r2SCAN+rVV10 predicts that monoclinic Hg2S2O7 [C2/c] (window: 120 400) has a dominant Raman peak position (120–400 cm⁻¹ window) of 188 cm^-1, an absolute Raman efficiency of the dominant line in the 120–400 cm⁻¹ window of 136.3 10⁻⁹ per cm and steradian, a Raman efficiency summed over all non-longitudinal modes between 120 and 400 cm⁻¹ of 224.3 10⁻⁹ per cm and steradian, an integrated intensity of the strongest Raman peak between 120 and 400 cm⁻¹ relative to the whole spectrum of 17 % and a maximum zone-center phonon frequency without the nonanalytic correction of 1294 cm^-1. PET-MAD-S 1.6+D3(BJ) (machine-learned potential) gives tetragonal AlScN2 [P-4m2] (-2.4% biaxial strain in (001), no Poisson relaxation) an E(ε) − E(0) of 16.90 meV per atom and a direction-averaged in-plane stress σip (positive for tension) of -9.710 GPa. r2SCAN gives tetragonal ZrZnCu2Te4 [P-42m] a high-frequency dielectric constant of 7.94, a frequency of the lowest Γ-point optical mode of 60 cm^-1, a highest phonon frequency at Γ with the non-analytical term correction of 252 cm^-1 and a Pekar factor 1/ε∞ − 1/ε_0 of 0.0123. r2SCAN gives tetragonal YLuLa2Sb2 [P-4m2] (remark: the magnetic order is undecided) a magnetic moment per atom of 0.06 μ_B/atom. r2SCAN predicts that AlMo2Ti2C3 MAX phase has a V/N of 11.6 Å³ per atom. PBE+D3(BJ) predicts that a sheet of PbCdTe2 [R3m] (1 layer) has a cleavage energy Ecl of 0.34 J/m2. r2SCAN+rVV10 predicts that tetragonal Ru2CaGeAs [I4mm] has a ΔHf of -0.66 eV atom⁻¹. r2SCAN predicts that hexagonal Ti3C2O [P63/mmc] has a volumetric mass density of 5.01 g/cm3, a ΔE vs. competing phases of 36 meV per atom, an E_coh of 6.98 eV atom⁻¹ and a density of states at the Fermi level of 0.29 per eV per atom.